Computed values

Co3CuGa4 (P4/mmm, tetragonal) | DFT (r2SCAN) | avg. Bader vol. (Co): 12.0 Å3 | avg. Bader vol. (Cu): 12.6 Å3 | avg. Bader vol. (Ga): 11.9 Å3
V5Mo (P-3m1, trigonal) | DFT (r2SCAN) | reflectance (λ = 450 nm): 54 % | reflectance (λ = 550 nm): 55 % | reflectance (λ = 633 nm): 57 % | reflectance (λ = 650 nm): 58 %
NbCoNiAl (F-43m, cubic), +1% uniaxial strain along [111] | DFT (PBEsol) | lowest q = 0 optical phonon frequency ν_opt (minus sign if imaginary): 87.52 cm-1
Mo2NiAs (P21/m, monoclinic) | DFT (PBEsol) | density of electronic states g(E) within roughly 0.2 eV on either side of the Fermi level: 0.604 states/eV per atom
Cs2NaBi (Cmcm, orthorhombic) | r2SCAN+rVV10 | avg. Bader vol. (Cs): 47.4 Å3 | avg. Bader vol. (Na): 17.6 Å3 | avg. Bader vol. (Bi): 83.8 Å3
SrCaCo(PO4)2 (P-1, triclinic) | r2SCAN+U | average vibrational frequency of the strontium atoms: 124 cm-1 | average vibrational frequency of the calcium atoms: 238 cm-1 | average vibrational frequency of the cobalt atoms: 197 cm-1 | average vibrational frequency of the phosphorus atoms: 637 cm-1 | average vibrational frequency of the oxygen atoms: 496 cm-1
AgIr2F11 (I4/mcm, tetragonal) | DFT (r2SCAN) | E_hull: 26 meV atom⁻¹ | atomisation energy per atom: 3.50 eV/atom | D_calc: 5.53 g/cm^3 | formation energy with SOC: -1.605 eV/atom
Ti3AsN (Cmcm, orthorhombic), (131) face | DFT (r2SCAN) | vacuum work function: 3.8 eV
MnPdO4 (P21/c) | DFT (r2SCAN) | B0: 222 GPa
CaCu3O4 (Pm-3n) | DFT (r2SCAN) | magnetization M: 0.0 Bohr magnetons per atom
monoclinic ZrO2 (P21/c, monoclinic), Ti-F pair (Ti_{Zr}–F_{i}) | DFT (r2SCAN) (remark: the host may rearrange around Ti_Zr–F_i(0); Ti_Zr–F_i can rearrange into a lower defect) | charge-state transition level (0/-) referenced to the VBM: 0.69 eV
Li2Ag4InGa (P4/mmm, tetragonal) | DFT (r2SCAN) | bare intraband plasma frequency ħω_p: 8.01 eV | lowest principal unscreened plasma frequency: 7.82 eV | lowest plasmon energy: 8.41 eV | −ε′/ε″ (633 nm): 5.4 | solar absorptance αs (opaque): 18 % | T_lum (film thickness 10 nm): 62 %
Na2Li2HfO4 (C2/m, monoclinic) | DFT (PBEsol) | B0: 72 GPa
V2O2BrCl (Pmm2, orthorhombic) | r2SCAN+U+rVV10 shifted to the HSE06 gap | refractive index na at 589 nm: 2.16 | refractive index along the b axis at 589 nm: 2.05 | nc(589 nm): 2.07
TiNbPd2 (P4/mmm, tetragonal) | DFT (r2SCAN) | interband contribution to ε2 at 0.5 eV: 88 | interband contribution to ε2 at 0.75 eV: 56 | interband contribution to ε2 at 1 eV: 40 | interband contribution to ε2 at 1.25 eV: 35 | interband contribution to ε2 at 1.5 eV: 30 | interband contribution to ε2 at 2 eV: 16
BaSr2Si3O9 (P-1, triclinic), at 300 K | DFT (r2SCAN) | frequency at 50% cumulative lattice thermal conductivity for 100 nm grains: 64 cm-1 | frequency at 90% cumulative lattice thermal conductivity for 100 nm grains: 243 cm-1